First-principles data

UCr₂Al₂₀ [Fd-3m, No. 227], (100) slab, terminated by 4 Al over Al by r2SCAN → WF 4.4 eV
Rb₂S₂ (rubidium disulfide) [P-62m, No. 189], Br substituting for S (BrS), 4h position, fractional coordinates 1/3, 2/3, 0.18 by r2SCAN+rVV10 with HSE06 band edges → number of unpaired spins in charge state +1 0.00, number of unpaired spins in charge state 0 1, number of unpaired spins in charge state -1 0.00
Rb₂CdNp₃O₁₂ [P-1, No. 2] by r2SCAN+U → formation energy per atom -2.4 eV per atom
ordered Sn₀.₈Ge₀.₂Se [I4, No. 79] by r2SCAN+rVV10 → theoretical bandgap 0.4 eV
Sr3TiGe2O9 [P-3m1] by r2SCAN → stiffness coefficient c11 376 GPa, stiffness coefficient c12 108 GPa, stiffness coefficient c13 94.6 GPa, stiffness coefficient c33 389 GPa, stiffness coefficient c44 121 GPa, stiffness coefficient c14 19.1 GPa
Li₃CeBi₂ [P-3m1, No. 164], biaxially strained by +1.5% in the (10-10) plane by r2SCAN → lowest zone-center optical phonon frequency (negative if imaginary) 61.47 cm^-1
Rb₂Ag₂TiSe₄ [C222, No. 21] by r2SCAN+rVV10 → theoretical bandgap 1.6 eV
CaCuZnGa₂ [I-4m2, No. 119] by r2SCAN → ωp 6.57 eV, root mean square (RMS) electron velocity on the Fermi surface 8.81 ×10⁵ m/s, figure of merit ρ0λ 10.4 ×10⁻¹⁶ Ω m², lowest Drude plasma frequency 6.27 eV, plasma frequency along the direction where it is highest 7.13 eV, resistivity × MFP along the best axis 10.0 ×10⁻¹⁶ Ω m²
TiCu₂Ge [P4/mmm, No. 123], neutral Ti vacancy (VTi), 32-atom simulation cell by PBEsol → electronic DOS in a window of about ±0.4 eV centered on the Fermi energy 0.599 states/eV per atom
Ba3TaAs3O [Pnma], at 600 K by r2SCAN+rVV10 → frequency ω at which the normalized cumulative κL reaches 50% 31 cm^-1, frequency ω at which the normalized cumulative κL reaches 90% 73 cm^-1
Zn2Ti3O8 [P21/c] by r2SCAN → volume per atom 13 Å³ per atom
Zr₂Ni₂Sn [P4₂/mnm, No. 136] by LDA → electronic DOS in a window of about ±0.4 eV centered on the Fermi energy 0.580 states/eV per atom
Nb₂Fe₆B [I4/mmm, No. 139] by r2SCAN → volume per atom 12 Å³ per atom
Gd₂CoSn₄ [Amm2, No. 38] by r2SCAN → formation energy per atom -0.5 eV per atom
Magnéli phase trivanadium pentoxide [P2/c, No. 13] by r2SCAN+U → hydrostatic pressure coefficient of the energy gap -10.8 meV/GPa, theoretical dE_g/d ln V 2.28 eV, theoretical V(∂Eg^dir/∂V) 2.52 eV, fractional change in magnetic moment per fractional change in volume 0.20, inverse volume compressibility 210 GPa; vs measured: bulk modulus = 269 GPa (single crystal, isothermal, linear PV fit, diamond anvil cell XRD)
U(PO₄)(OH) [Cmce, No. 64] by r2SCAN+U → ΔE to next VB (same spin) 0.00 eV
La₂RhPd₃Sb₄ [P-4m2, No. 115] by r2SCAN → ωp 3.59 eV, root mean square (RMS) electron velocity on the Fermi surface 5.17 ×10⁵ m/s, figure of merit ρ0λ 20.8 ×10⁻¹⁶ Ω m², lowest Drude plasma frequency 2.78 eV, plasma frequency along the direction where it is highest 3.94 eV, resistivity × MFP along the best axis 17.1 ×10⁻¹⁶ Ω m²
Zr₂CuSi [I-4m2, No. 119] by PET-OMat, harmonic, on a structure that the potential relaxed and DFT didn't → MLIP-predicted lowest ω_opt(Γ) (< 0 if imaginary) 71 cm^-1, highest Γ-point phonon frequency without LO-TO splitting (machine-learning potential) 346 cm^-1, lowest phonon frequency at cell-doubling wavevectors from a machine-learning potential (negative if imaginary) -23 cm^-1, most negative phonon frequency (MLIP, 0 if no imaginary modes) -23 cm^-1, MLIP maximum phonon frequency 349 cm^-1
Tl₃RuCl₇ [Cm, No. 8] by r2SCAN+rVV10 → hole effective mass along b 5.1 m0, hole effective mass along [100] 14 m0
YIrGe₂ [Immm, No. 71], (103) slab by r2SCAN → specific surface energy 1.2 J/m2
NS₂O [P-1, No. 2], at 2 gigapascals by r2SCAN+D3(BJ) → volume per atom 16 Å³ per atom
amorphous C63Si37 at 2.143 g/cm³ by r2SCAN+rVV10 (remark: a learned potential made the glass) → P -4.7 GPa
Sc5HfZr2 [Pbam] by r2SCAN → mean Bader effective charge QB of Sc 0.94 e, mean Bader effective charge QB of Hf -1.76 e, mean Bader effective charge QB of Zr -1.46 e
BaCuScTe₂Se [Cmcm, No. 63], Cr substituting for Sc (CrSc) by r2SCAN+rVV10 with HSE06 band edges → ZPL energy for hole capture by the -1 charge state 0.77 eV, relaxation energy E_rel (hole capture, initial charge -1) 0.34 eV, average phonon energy for hole capture in charge state -1 17 meV, lower bound on the electron–phonon coupling strength (Huang–Rhys S) for hole capture at defect charge -1 19.4, classical activation barrier to radiationless hole capture at a centre of charge -1 0.14 eV, Eem (radiative h⁺ capture, initial charge -1) 0.44 eV
LaMgPt₂Al₂ [P-3m1, No. 164] by r2SCAN → Fermi-level DOS including spin-orbit effects 0.54 per eV per atom, cohesive energy Ec including the spin-orbit interaction 4.86 eV per atom
SnSi₄C₂Ge₃ [Imm2, No. 44] by PBEsol → lowest zone-center optical phonon frequency (negative if imaginary) 41.74 cm^-1
Na₁₄Mn₂O₉ [P-3, No. 147] by r2SCAN+U → bulk modulus B0 58 GPa
Rb₂MgCdF₆ [Fm-3m, No. 225] by r2SCAN with spin–orbit coupling → r2SCAN gap with SOC 6.03 eV
TaNbRu₂Cu₄ [Pmm2, No. 25], +1% [001] uniaxial strain by PET-OMAD-S (machine-learned potential) → volume per atom 13 Å³ per atom
Sr4AlGa5 [Amm2] by r2SCAN (remark: doubtful: the cell and its end members may not have kept one structure) → Sr₂Ga₃–Sr₂Al₃ mixing energy (Cmcm endmembers as reference) -8.620 meV atom⁻¹
Ca2MgIr2Al [Ibam] by r2SCAN → reflectance at a wavelength of 450 nm 53 %, reflectance at a wavelength of 550 nm 57 %, reflectance at a wavelength of 633 nm 60 %, reflectance at a wavelength of 650 nm 62 %
ScSnSe3 [P-31m] by HSE06 → theoretical bandgap 1.0 eV